Computed values

compound & symmetry & case & theory & remark & result \\
\hline
SnGeSi6 & Pmm2 & +1.5% shear strain between [010] and [001] & GFN1-xTB (tight binding) & - & frequency of the lowest Γ-point optical mode (negative values denote imaginary frequencies) 49.02 1/cm \\
Mg4Au3Sb & I4/mmm & - & PBEsol & - & frequency of the lowest Γ-point optical mode (negative values denote imaginary frequencies) 27.82 1/cm \\
Ni3Ga2Ge & No. 164 & - & PBEsol & - & frequency of the lowest Γ-point optical mode (negative values denote imaginary frequencies) 66.05 1/cm \\
MoGeO2 & No. 166 & uniaxially strained by -3% along [11-20], zero transverse strain & r2SCAN & - & frequency of the lowest Γ-point optical mode (negative values denote imaginary frequencies) 81.12 1/cm \\
Sr2PdGa3 & No. 25 & - & PET-OMAD-S (machine-learned potential) & - & frequency of the lowest Γ-point optical mode (negative values denote imaginary frequencies) 69.81 1/cm \\
HfV4 & C2/m & on the lattice of HfNb4 & MACE-MPA-0 (machine-learned potential) & - & frequency of the lowest Γ-point optical mode (negative values denote imaginary frequencies) -41.93 1/cm \\
MgRhNiIn & No. 216 & - & PBEsol & - & frequency of the lowest Γ-point optical mode (negative values denote imaginary frequencies) 146.8 1/cm \\
Ba3Au2Cd2As4 & No. 164 & - & MACE-MPA-0 (machine-learned potential) & - & frequency of the lowest Γ-point optical mode (negative values denote imaginary frequencies) 32.89 1/cm \\
WMn2Ga & No. 225 & - & MACE-MPA-0 (machine-learned potential) & - & frequency of the lowest Γ-point optical mode (negative values denote imaginary frequencies) 171.8 1/cm \\
wurtz-stannite Cu2CdSiS4 & - & uniaxial strain ∥ [010]: +1.5% & PBEsol & - & frequency of the lowest Γ-point optical mode (negative values denote imaginary frequencies) 50.67 1/cm \\
BaSi2 & No. 191 & uniaxially strained by +1% along [11-20], zero transverse strain & BEEF-vdW & - & frequency of the lowest Γ-point optical mode (negative values denote imaginary frequencies) -77.16 1/cm \\
MgLa2InN & No. 123 & - & PBEsol & - & frequency of the lowest Γ-point optical mode (negative values denote imaginary frequencies) 58.62 1/cm \\
CaClI & No. 12 & uniaxial strain ∥ [001]: -1.5% & HSE06+D3 & - & frequency of the lowest Γ-point optical mode (negative values denote imaginary frequencies) 43.88 1/cm \\
Ag8Al & I4/mmm & - & GFN1-xTB (tight binding) & - & frequency of the lowest Γ-point optical mode (negative values denote imaginary frequencies) 76.54 1/cm \\
Ta2Co & No. 140 & - & r2SCAN & - & frequency of the lowest Γ-point optical mode (negative values denote imaginary frequencies) 90.02 1/cm \\
Ba3ZnO & No. 221 & same cell size and shape as Ca3ZnO & r2SCAN & - & frequency of the lowest Γ-point optical mode (negative values denote imaginary frequencies) -98.91 1/cm \\
MgScInSi & No. 47 & - & PBEsol & - & frequency of the lowest Γ-point optical mode (negative values denote imaginary frequencies) 128.6 1/cm; λe-ph 0.543; mean free path of electrons at room temperature 6.377 nm \\
ordered Cd0.75Zn0.25Se & No. 215 & - & PBEsol & - & frequency of the lowest Γ-point optical mode (negative values denote imaginary frequencies) 40.85 1/cm; mean κ_lat (T = 300 K) 6.075 W m-1 K-1; directionally averaged lattice thermal conductivity at room temperature without isotope scattering 6.206 W m-1 K-1 \\
Mn2CoMoO6 & No. 146 & - & MACE-MPA-0 (machine-learned potential) & doubtful: it relaxed to a cell whose proportions differ from the given one's by over 8% & frequency of the lowest Γ-point optical mode (negative values denote imaginary frequencies) 77.18 1/cm \\
Pb2Ti3O8 & No. 12 & +1% equibiaxial strain in (010) & PBEsol & - & frequency of the lowest Γ-point optical mode (negative values denote imaginary frequencies) 72.41 1/cm; average high-frequency dielectric constant 6.278; polarization-averaged long-wavelength refractive index 2.506 \\
Na2LiTlI4 & No. 65 & under biaxial strain of +1% in the (010) plane, other dimensions fixed & PBEsol & - & frequency of the lowest Γ-point optical mode (negative values denote imaginary frequencies) 31.53 1/cm; average high-frequency dielectric constant 4.364; polarization-averaged long-wavelength refractive index 2.089 \\
Rb3TeF & No. 221 & - & PBEsol & - & frequency of the lowest Γ-point optical mode (negative values denote imaginary frequencies) 47.83 1/cm \\
AgTaPt2 & No. 25 & - & PET-OMAD-S (machine-learned potential) & - & frequency of the lowest Γ-point optical mode (negative values denote imaginary frequencies) 65.63 1/cm \\
SnCd2Hg2Se5 & No. 119 & - & r2SCAN & - & frequency of the lowest Γ-point optical mode (negative values denote imaginary frequencies) -31.92 1/cm \\
SrLa2TiO6 & C2/m & - & PBEsol & - & frequency of the lowest Γ-point optical mode (negative values denote imaginary frequencies) -51.67 1/cm; average high-frequency dielectric constant 5.149; polarization-averaged long-wavelength refractive index 2.269 \\
Mg3Pd2PtGa3 & P-62m & - & PBEsol & - & frequency of the lowest Γ-point optical mode (negative values denote imaginary frequencies) 93.41 1/cm \\
TaCu3 & Pm-3m & - & PBEsol & - & frequency of the lowest Γ-point optical mode (negative values denote imaginary frequencies) 109.8 1/cm \\
Bi2OSe2 & No. 12 & - & rVV10 & - & frequency of the lowest Γ-point optical mode (negative values denote imaginary frequencies) 35.10 1/cm \\
RhAlBr6 & No. 5 & same cell size and shape as RhAlCl6 & SevenNet-0+D3(BJ) (machine-learned potential) & - & frequency of the lowest Γ-point optical mode (negative values denote imaginary frequencies) 65.36 1/cm \\
Zr6PtAl2 & No. 189 & - & HSE06 & - & frequency of the lowest Γ-point optical mode (negative values denote imaginary frequencies) 96.28 1/cm \\
K2TeS2 & Cmc21 & on the lattice of Rb2TeS2 & HISS & - & frequency of the lowest Γ-point optical mode (negative values denote imaginary frequencies) 29.37 1/cm \\
Ba2CaAl2As4 & No. 12 & - & r2SCAN & - & frequency of the lowest Γ-point optical mode (negative values denote imaginary frequencies) 53.25 1/cm; mean κ_lat (T = 300 K) 2.644 W m-1 K-1; directionally averaged lattice thermal conductivity at room temperature without isotope scattering 2.655 W m-1 K-1 \\